DFT results

r2SCAN+rVV10 gives tetragonal HgThAs2O8 (I-4) a conventional cell volume (Z = 2) of 298.8 Å³.
r2SCAN meta-GGA gives tetragonal HgPb3S4 (P4/mmm) a volume of the unit cell of 203.3 Å³, a number of atoms in the cell of 8 and a volume per atom of 25.41 Å³.
vdW-DF-cx predicts that tetragonal PbCaTe2 (P4/mmm) has a unit-cell volume (Z = 1) of 132.4 Å³.
DFT (PBEsol) gives orthorhombic NbTaSrLi2O7 (Cmcm) a cell volume of 563.5 Å³ and a number of atoms in the cell of 48.
DFT (PBEsol) gives tetragonal ZnFe2VN (P4/mmm) (remark: not the ground state) a cell volume V of 52.42 Å³ and a number of formula units Z of 1.
r2SCAN+rVV10 gives monoclinic NbTiTe4 (P2/m) a cell volume (Z = 1) of 163.4 Å³ and a volume per atom of 27.23 Å³.
DFT (PBE) gives EuMg (Cmcm) a unit-cell volume of 258.1 Å³, a number of atoms in the cell of 8 and a volume per atom of 32.26 Å³.
rigid-ion Morse (force field) gives hexagonal titania (P6222) a unit cell volume of 172.7 Å³, a number of atoms in the cell of 9 and a volume per atom of 19.19 Å³.
r2SCAN+rVV10 predicts that hexagonal CrScC2 (P63/mmc) has a unit cell volume of 82.64 Å³, a number of formula units Z of 2 and a volume per atom of 10.33 Å³.
DFT (PBE) gives Zr2B2S (P63/mmc) a cell volume V (10 atoms) of 131.4 Å³.
SevenNet-l3i5+D3(BJ) (machine-learned potential) predicts that monoclinic Ag2Na3Cl5 (C2/m) has a unit cell volume (20 atoms) of 430.6 Å³ and a volume per atom of 21.53 Å³.
MS0 gives orthorhombic In3MgSr (F222) a cell volume of 555.1 Å³, a number of atoms in the cell of 20 and a volume per atom of 27.76 Å³.
r2SCAN meta-GGA gives tetragonal Sn2CuIrTi2 (I-42d) a volume of the unit cell of 452.2 Å³ and a number of formula units Z of 4.
HSE06 hybrid DFT predicts that cubic manganese hexafluorozirconate (Fm-3m) has a conventional cell volume (32 atoms) of 562.4 Å³.
r2SCAN meta-GGA predicts that hexagonal Ag6La2Ca (P6/mmm) has a volume of the unit cell (9 atoms) of 219.5 Å³.
CHGNet 0.3.0 (machine-learned potential) predicts that antifluorite dimagnesium silicide has a unit-cell volume (Z = 4) of 257.5 Å³.